Calculated properties

## monoclinic Ge2 Nb2 Si4 W1 [C2/m]
r2SCAN meta-GGA results
average distance from the Nb site to its 10 nearest neighbors: 2.711 Å